- BiMnO3 (Pnma): PBE+U cell volume (20 atoms) 250.2 Å³
- tetragonal CaB2C2 (I4/mcm, tetragonal): PET-MAD-S 1.6 (machine-learned potential) cell volume 212.3 Å³, number of formula units Z 4
- HfTiW4 (F-43m): HSE12s cell volume 422.0 Å³, number of atoms in the cell 24
- tetragonal Zr2CrAg (P4/mmm, tetragonal): PBEsol cell volume (Z = 1) 71.87 Å³, volume per atom 17.97 Å³
- trigonal GaSc2Al3N6 (P3m1, trigonal): r2SCAN cell volume (12 atoms) 114.1 Å³, volume per atom 9.506 Å³
- hexagonal AlCu (P-6m2, hexagonal): PBEsol cell volume 26.67 Å³, number of formula units Z 1, volume per atom 13.33 Å³
- monoclinic CrPS3Te (C2/m, monoclinic): r2SCAN+rVV10 cell volume 561.2 Å³, number of atoms in the cell 24
- rhombohedral ordered PbHgS0.5Se1.5 (R3m, rhombohedral): PBE0 cell volume (hexagonal axes) 793.4 Å³, number of atoms in the cell 24
- rhombohedral InBAsSb (R3m, rhombohedral): r2SCAN+D3(BJ) cell volume (hexagonal axes) 255.4 Å³, number of formula units Z 3
- BiZnF6 (R-3): r2SCAN cell volume (hexagonal axes, 24 atoms) 369.1 Å³
- orthorhombic Ba2CeThAs4 (Imma, orthorhombic): r2SCAN+rVV10 cell volume (32 atoms) 997.8 Å³
- δ-TiN: MEAM (force field) cell volume 76.17 Å³, number of atoms in the cell 8
- tetragonal CuAl2PSe2 (I-4m2, tetragonal): PBEsol cell volume 251.7 Å³, number of formula units Z 2, volume per atom 20.97 Å³
- TiVO4 (Pmc21): SevenNet-0 (machine-learned potential) cell volume (Z = 2) 203.1 Å³
- TaMn2 Laves phase: MACE-MPA-0 (machine-learned potential) cell volume (12 atoms) 156.5 Å³, volume per atom 13.04 Å³
- tetragonal Cu4CoPtNi2 (P4mm, tetragonal): PET-OMat-S (machine-learned potential) cell volume 95.31 Å³, number of atoms in the cell 8